* SrGe2B2O8 (Pnma), at 300 K: r2SCAN κL along a 3.6 W m-1 K-1, b-axis lattice thermal conductivity 3.3 W m-1 K-1, c-axis phonon thermal conductivity kph 2.4 W m-1 K-1
* AgAlP2S6 (C2, monoclinic), at 300 kelvin: r2SCAN+rVV10 lattice heat conductivity 1.3 W m-1 K-1, phonon thermal conductivity of the isotopically pure crystal 1.3 W m-1 K-1, κL at 100 nm grain size 1.0 W m-1 K-1, thermal diffusivity due to phonons 0.72 mm²/s, CV per unit volume 1.74 MJ/(m³ K), anharmonic phonon line width in % of frequency (heat-capacity-weighted average) 6.1
* MgWO4 (P2/c), at 600 K: r2SCAN κL along a 3.9 W m-1 K-1, b-axis lattice thermal conductivity 3.0 W m-1 K-1, c-axis phonon thermal conductivity kph 3.4 W m-1 K-1
* Ni2Te3O8 (C2/c), at 300 K: r2SCAN+U κL along a 3.6 W m-1 K-1, b-axis lattice thermal conductivity 3.5 W m-1 K-1, c-axis phonon thermal conductivity kph 4.1 W m-1 K-1
* MnP2O7 (P-1, triclinic), at 600 kelvin: r2SCAN+U κL along a 5.1 W m-1 K-1, b-axis lattice thermal conductivity 4.0 W m-1 K-1, c-axis phonon thermal conductivity kph 3.2 W m-1 K-1
* AgFeO2 (silver iron oxide) (C2/c, monoclinic), at 300 kelvin: r2SCAN+U κL along a 7.1 W m-1 K-1, b-axis lattice thermal conductivity 8.9 W m-1 K-1, c-axis phonon thermal conductivity kph 9.7 W m-1 K-1
* ordered GaSb0.5P0.5 (I-42d, tetragonal), at 600 kelvin: r2SCAN κL along a 12 W m-1 K-1, b-axis lattice thermal conductivity 12 W m-1 K-1, c-axis phonon thermal conductivity kph 11 W m-1 K-1
* MnHfSb2O8 (Cmmm, orthorhombic), at 600 kelvin: r2SCAN+U lattice heat conductivity 9.1 W m-1 K-1, phonon thermal conductivity of the isotopically pure crystal 9.1 W m-1 K-1, κL at 100 nm grain size 6.3 W m-1 K-1, thermal diffusivity due to phonons 2.9 mm²/s, CV per unit volume 3.17 MJ/(m³ K), anharmonic phonon line width in % of frequency (heat-capacity-weighted average) 2.6
* Ba3Sr2Si2N6 (C2/c), at 600 K: r2SCAN κL along a 1.4 W m-1 K-1, b-axis lattice thermal conductivity 1.1 W m-1 K-1, c-axis phonon thermal conductivity kph 1.2 W m-1 K-1
* K2PdS2 (potassium palladium sulfide) (Immm, orthorhombic), at 300 kelvin: r2SCAN κL along a 7.0 W m-1 K-1, b-axis lattice thermal conductivity 1.9 W m-1 K-1, c-axis phonon thermal conductivity kph 1.9 W m-1 K-1
* ordered Mg0.5Cd0.5S (Cm, monoclinic), at 300 kelvin: r2SCAN κL along a 7.0 W m-1 K-1, b-axis lattice thermal conductivity 9.9 W m-1 K-1, c-axis phonon thermal conductivity kph 7.4 W m-1 K-1
* Mg2CdTeSe2 (Cmc2_1, orthorhombic), at 300 kelvin: r2SCAN+rVV10 κL along a 3.9 W m-1 K-1, b-axis lattice thermal conductivity 4.3 W m-1 K-1, c-axis phonon thermal conductivity kph 5.0 W m-1 K-1
* Sr6MnIn(BO3)6 (P-1), at 600 K: r2SCAN+U κL along a 1.5 W m-1 K-1, b-axis lattice thermal conductivity 1.4 W m-1 K-1, c-axis phonon thermal conductivity kph 1.3 W m-1 K-1
* NdHo3S6 (neodymium holmium sulfide) (P2_1/m, monoclinic), at 600 kelvin: r2SCAN lattice heat conductivity 1.8 W m-1 K-1, phonon thermal conductivity of the isotopically pure crystal 1.8 W m-1 K-1, κL at 100 nm grain size 1.4 W m-1 K-1, thermal diffusivity due to phonons 1.0 mm²/s, CV per unit volume 1.74 MJ/(m³ K), anharmonic phonon line width in % of frequency (heat-capacity-weighted average) 3.8
* Y6WO12 (R-3), at 300 K: r2SCAN lattice heat conductivity 4.6 W m-1 K-1, phonon thermal conductivity of the isotopically pure crystal 4.6 W m-1 K-1, κL at 100 nm grain size 3.1 W m-1 K-1, thermal diffusivity due to phonons 1.9 mm²/s, CV per unit volume 2.42 MJ/(m³ K), anharmonic phonon line width in % of frequency (heat-capacity-weighted average) 2.5
* cotunnite-type ThS2, at 300 kelvin: r2SCAN κL along a 2.9 W m-1 K-1, b-axis lattice thermal conductivity 2.6 W m-1 K-1, c-axis phonon thermal conductivity kph 2.2 W m-1 K-1